Formula  Symmetry  Functional  Remark  Total magnetic moment [μB per formula unit]
Ca4Pd6Ge7  No. 229  r2SCAN  -  0.00
A15 Cr3Si  -  rVV10  -  0.00
PtInSn  F-43m  r2SCAN  -  0.00
Fe5Pt4  I4/mmm  r2SCAN  -  16.86
Y7BeIn8Te16  No. 5  r2SCAN  -  0.00
Cr2TiO5  No. 63  r²SCAN+U  -  6.0
PdZrF6  No. 148  PBE  -  0.00
NbW3  No. 225  r2SCAN  -  0.00
ZrSnSi2Se6  No. 149  r²SCAN+rVV10  -  0.00
Fe5Si  P4/mmm  PBEsol  doubtful: it relaxed to a cell whose proportions differ from the given one's by over 8%  8.90
Tl2HgGeS4  I-42m  r²SCAN+rVV10  -  0.00
Pt6B  C2/c  r2SCAN  -  0.00
LiRuBr6  No. 148  TASK  not the ground state  3.00
Fe3Rh  No. 225  r2SCAN  -  9.58
IrICl2  C2/m  r²SCAN+rVV10  -  0.00
ZrFe6Ge4Si2  No. 191  HSE12s  -  0.00
Mn6SSeTe4  P3m1  r2SCAN  another spin order may be lower  30.0
Na3AgMnO3  Cc  PBE+U  -  0.00
ScAl2SiSe4  No. 164  HSE06  -  0.00
Zr2NF2  No. 164  r2SCAN  -  0.00
Cs2Tl4SbF9  No. 8  r²SCAN+rVV10  -  0.00
ScZr2Cu  I4/mmm  r2SCAN  -  0.2
Na2MnFeF6  No. 12  r2SCAN  not the ground state  9.0
LiHoSn2Te4  No. 65  r2SCAN  4f moments left out  0.00